| Formula | Space group | System | Functional | Remark | Result |
|---|---|---|---|---|---|
| TlAgS | Pnma | (101) surface, ending in Ag over Tl2S, from the bulk band edges | r2SCAN | - | VBM depth below vacuum 4.26 eV |
| Mg6Sn2Ge | #164 | - | r2SCAN | - | hull distance 14 meV/atom; atomisation energy per atom 2.57 eV/atom; density ρ 3.46 g/cc; formation energy E_f calculated with spin–orbit coupling (SOC) -0.278 eV/atom |
| AgNiPd3Sn | #160 | - | PBEsol+DMFT | - | largest screened d-shell local moment in the paramagnetic phase 0.781 Bohr magnetons; maximum instantaneous local moment of a d shell 1.042 Bohr magnetons |
| Sr2GaRhO5 | #36 | - | r2SCAN shifted to the HSE06 gap | - | E_onset (direct absorption, α = 1/μm) 3.23 eV; calculated optical absorption onset relative to Eg 0.19 eV; E_onset (direct absorption, α = 10/μm) 3.68 eV; optical absorption coefficient for vertical transitions at a wavelength of 589 nm 0.00 per μm; theoretical maximum power conversion efficiency of a 0.5 μm thick solar cell from direct absorption 2.6 % |
| Nb3Ti deposited on amorphous HfO2 | - | - | r2SCAN with HSE06 band edges | a learned potential made the glass; doubtful | p-type Schottky barrier height 4.10 eV |
| Sc2P3N7 | #113 | - | r2SCAN | - | calculated min. direct gap 3.60 eV |
| film of TiSi2 (021) (Cmcm) on cubic MgO (100) | - | - | r2SCAN+rVV10 with HSE06 band edges | this method failed a lab check: a barrier's change between two metals on one substrate | n-type Schottky barrier height 3.15 eV; p-type Schottky barrier height 3.54 eV |
| CaIr2Ge2 | I4/mmm | (101) surface, ending in half a plane of Ca over Ir | r2SCAN | - | surface energy 1.61 J m⁻² |
| KSrRhH6 | #216 | +3% biaxial strain parallel to (110), zero out-of-plane strain | HSE06+BSE | - | n_BSE(589 nm) 2.099 |
| chalcopyrite CdSiAs2 | - | - | r2SCAN | - | max. principal κL (300 K, BTE, r2SCAN) 7.89 W m⁻¹ K⁻¹; r2SCAN lattice thermal conductivity for 50 nm grains normalized to the bulk value at 300 K 31 % |
| cubic SrVO3 | #221 | double counting: following, bands: pbesol, kelvin: 600 | PBEsol+DMFT at 600 K | - | magnetic-ion share of the DMFT DOS at the gap edge where that share is smaller (0 if gapless or if a wide band sets the gap) 0.00 %; quasi-particle weight from dynamical mean-field theory 0.61 |
| ordered Ga0.4Al0.6P | #119 | - | PET-OMat-S+D3(BJ) (machine-learned potential) | - | volume 20.2 Å³ per atom |
| α-Al2O3 | - | defect pair of C on the Al site and N on the O site | r2SCAN | - | E_bind (positive means attraction) for C_{Al}⁺ + N_{O}⁻ ⇌ (C_{Al}-N_{O})⁰ 3.08 eV; E_bind (positive means attraction) for C_{Al}⁻ + N_{O}⁻ ⇌ (C_{Al}-N_{O})²⁻ 2.17 eV |
| MnBe7Sn8Sb16 | #82 | - | r2SCAN | - | density ρ 5.44 g/cc; E_compound − E_competing phases 18 meV/atom; atomisation energy per atom 3.05 eV/atom |
| AcWO4Cl | #12 | Cl monovacancy | r2SCAN, against HSE06's band edges | - | EC − ED 0.81 eV; deepest defect level measured from the nearest band edge 0.81 eV |
| α-Gd2Si2O7 | - | - | an estimate of Ce³⁺'s light (r2SCAN+U ΔSCF and a learned potential's force constants) | - | estimated Ce³⁺ Stokes shift 0.36 eV; predicted full width at half maximum of each of the two Ce³⁺ emission sub-bands at 300 K 243 meV |
| cubic TbAs (100) grown on orthorhombic BaCeO3 (010) | - | - | r2SCAN+rVV10 | - | minimum atom–atom distance between film and substrate 2.24 Å; interface dipole 1.92 eV |
| C8H24AsInSi2 | P-1 | - | r2SCAN+rVV10 shifted to the HSE06 gap | - | E_onset (direct absorption, α = 1/μm) 4.82 eV; calculated optical absorption onset relative to Eg 0.06 eV; E_onset (direct absorption, α = 10/μm) 5.28 eV; optical absorption coefficient for vertical transitions at a wavelength of 589 nm 0.00 per μm; theoretical maximum power conversion efficiency of a 0.5 μm thick solar cell from direct absorption 0.0 % |
| (010) Ca2CoRhSn4 surface | #38 | outermost layer Ca2CoRhSn4, subsurface Ca2CoRhSn4 | r2SCAN | - | shift of the outer Co atoms toward the vacuum, relative to the slab midplane -0.11 Å; shift of the outer Sn atoms toward the vacuum, relative to the slab midplane 0.15 Å; shift of the outer Ca atoms toward the vacuum, relative to the slab midplane 0.05 Å; shift of the outer Rh atoms toward the vacuum, relative to the slab midplane -0.15 Å |
| TlCuNpS3 | #63 | - | r2SCAN | - | magnetization M 0.50 μB per atom |
| inverse Heusler Fe2CoGe | - | XPS Fe 2p signal, reference: LaFePO, in space group 129 | r2SCAN | - | core-level binding energy referenced to the Fermi level 707.24 eV; XPS chemical shift 0.44 eV; initial-state contribution to the core-level shift 0.15 eV; core-hole screening contribution to the binding energy shift 0.29 eV |
| FePb2C6N6 | #147 | 2D slab, 1-layer | LDA+U | doubtful | cleaving energy 0.63 J m⁻² |
| C12H8CdN8S2 | #2 | - | r2SCAN+rVV10 | - | electron mass 12° off the [10−1] direction 3.1 m_e; electron mass 23° off the [101] direction 6.2 m_e; electron effective mass m* along a direction tilted 13° from the reciprocal axis b* 22 m_e |
| Sr2NCl | #166 | - | HSE06+BSE | - | lowest direct exciton binding energy 0.535 eV; lowest bright exciton energy 2.421 eV |